At the r2SCAN+rVV10 level, SbSCl9 [R-3m] shows a S-site V$_{zz}$ of -15.9 ×10²¹ V/m², an EFG asymmetry parameter η at the S site of 0.00, a S quadrupolar coupling constant C$_{Q}$ (absolute value) of 26.6 MHz and a highest S NQR frequency of 13.3 MHz. According to r²SCAN, CeMgNi$_{2}$As$_{2}$ [P$\bar{3}$m1] has a Ni quadrupolar coupling constant C$_{Q}$ (absolute value) of 13.2 MHz, a highest Ni NQR frequency of 6.60 MHz, an As-site V$_{zz}$ of 4.05 ×10²¹ V/m², an EFG asymmetry parameter η at the As site of 0.00, an As quadrupolar coupling constant C$_{Q}$ (absolute value) of 30.5 MHz and a highest As NQR frequency of 15.2 MHz. At the r²SCAN level, Zr$_{6}$IrAl$_{2}$ [P$\bar{6}$2m] shows an interband contribution to ε$_{2}$ at 0.5 eV of 56, an interband contribution to ε$_{2}$ at 0.75 eV of 35, an interband contribution to ε$_{2}$ at 1 eV of 25, an interband contribution to ε$_{2}$ at 1.25 eV of 24, an interband contribution to ε$_{2}$ at 1.5 eV of 23 and an interband contribution to ε$_{2}$ at 2 eV of 22. At the r²SCAN level, HoCuO$_{2}$ [R$\bar{3}$m] shows a B$_{0}$ of 135 GPa. According to r²SCAN, alpha-magnesium pyrovanadate has a nearest-neighbour bond length d(V–O) of 1.64 Å and a nearest-neighbour bond length d(Mg–O) of 2.02 Å. At the r²SCAN level, Ni$_{9}$PdAl$_{2}$ [P4/mmm] shows a real part of the dielectric function at 633 nm of -11 and an imaginary part of the dielectric function at 633 nm of 22. At the r2SCAN+rVV10 level, V$_{2}$B$_{3}$(010) (Cmcm) on a RuGe(100) (P2$_{1}$3) substrate shows a shortest distance across the interface of 2.27 Å and an interfacial dipole shift of -0.70 eV. At the r2SCAN+U shifted to the HSE06 gap level, Mn$_{7}$F$_{18}$ [P$\bar{1}$] shows a calculated absorption threshold measured from the band-gap energy of 0.15 eV, an E$_{onset}$ (direct absorption, α = 10/μm) of 0.76 eV, a direct contribution to the absorption coefficient at 589 nm of 12 per μm and an ideal solar cell efficiency for a 0.5 μm thick absorber with direct absorption only of 16.1 %.